TiN(001) on top of VC(001); r2SCAN+rVV10; separation work 1.49 J m-2; W_adh (upper limit 2 × metal surface energy) 1.49 J m-2; equilibrium wetting angle θeq 99.6 deg; interface distance d_int 2.48 Å
Pmc21 AlInN2(110) [wurtzite (10-10)] on P63/mmc TlInS2(0001); r2SCAN+rVV10; ideal work of separation (W_sep) 0.46 J m-2; shortest interatomic distance across the interface 2.57 Å; interface dipole (ID) 0.77 eV